Simulation summary

BP (boron phosphide) [P6_3/mmc, No. 194] / DFT-PBEsol / minimum optical phonon frequency ω_min at the Γ point (imaginary modes negative) -370.0 1/cm
SiO2 (silica) [Pna2_1, No. 33], uniaxial ε_[001] = +1.6%, ε⊥ = 0 / non-SCC DFTB (tight binding) / minimum optical phonon frequency ω_min at the Γ point (imaginary modes negative) 90.63 1/cm
zincblende aluminum phosphide [F-43m, No. 216], (001) plane strained biaxially by +3% / DFT-PBEsol / minimum optical phonon frequency ω_min at the Γ point (imaginary modes negative) 415.0 1/cm / κl,avg (300 K) 82.03 W m⁻¹ K⁻¹ / 300 K lattice thermal conductivity (LTC) transverse to the c axis 85.65 W m⁻¹ K⁻¹ / lattice thermal conductivity parallel to c (300 K) 74.78 W m⁻¹ K⁻¹ / mean κ_lat of the monoisotopic crystal at T = 300 K 82.03 W m⁻¹ K⁻¹ [experimental value: unstrained AlP (cubic, F-43m): thermal conductivity = 92 W/(m K); unstrained AlP (sphalerite, F-43m): thermal conductivity = 92 W/(m K) (300 K); unstrained AlP (zincblende, F-43m): thermal conductivity = 90 W/(m K) (298 K)]
TiWMoAl5 [P4/mmm] / DFT-PBEsol / minimum optical phonon frequency ω_min at the Γ point (imaginary modes negative) 114.6 1/cm
antifluorite magnesium stannide / SCAN / minimum optical phonon frequency ω_min at the Γ point (imaginary modes negative) 190.3 1/cm
RuNbN2 [P-6m2] / PET-OMat-S (machine-learned potential) / minimum optical phonon frequency ω_min at the Γ point (imaginary modes negative) -196.3 1/cm
MgCuBi [F-43m], on the lattice of MgCuSn / DFT-PBEsol / minimum optical phonon frequency ω_min at the Γ point (imaginary modes negative) 168.5 1/cm
sphalerite zinc selenide, (111) plane strained biaxially by +1% / PET-OMat-S+D3(BJ) (machine-learned potential) / minimum optical phonon frequency ω_min at the Γ point (imaginary modes negative) 203.2 1/cm
cubic Laves phase Rh2Sr / DFT-PBEsol / minimum optical phonon frequency ω_min at the Γ point (imaginary modes negative) 83.32 1/cm
In2AgTi [P3m1, No. 156] / MACE-MPA-0 (machine-learned potential) / minimum optical phonon frequency ω_min at the Γ point (imaginary modes negative) 27.77 1/cm
NiSi2 [Fm-3m], +4.5% shear strain between [001] and [110] / DFT-PBE / minimum optical phonon frequency ω_min at the Γ point (imaginary modes negative) 278.1 1/cm
PtAl4 [I4/mmm] / DFT-PBEsol / minimum optical phonon frequency ω_min at the Γ point (imaginary modes negative) 72.95 1/cm / e-ph resistivity at 300 K (I ∥ ab) 6.611 uOhm cm / c-axis electron-phonon resistivity at 300 K 13.48 uOhm cm / electron-phonon interaction constant lambda 0.448 / conduction-electron mean free path at 300 K 13.08 nm